Calculated properties

Zn5TeSe4 in I-4 was studied in r2SCAN meta-GGA, where its net moment equals 0.00 μB/formula unit. K2CaZr(C2O4)4·8H2O in I-4 was studied in r2SCAN meta-GGA, where its total magnetic moment per formula unit equals 0.00 μB. Ac2CdO4 in P42/nmc was studied in r2SCAN meta-GGA, where its net moment per formula unit equals 0.00 μB. CrCo2 in P63/mmc was studied in revTPSS, where its magnetic moment equals 0.00 μB/formula unit. Within DFT (PBEsol), CsFeGaF6 in P312 (remark: another spin order may be lower) is found to have a total spin moment per formula unit of 4.00 μB. GaNi3 in Pm-3m was studied in r²SCAN+rVV10, where its magnetic moment equals 0.93 μB/formula unit. CuHg2NiF8 in P-1 was studied in r²SCAN+U, where its net moment equals 0.00 μB/formula unit. Within r2SCAN meta-GGA, ThTi2N4 in Fd-3m is found to have a net magnetic moment per formula unit of 0.00 μB.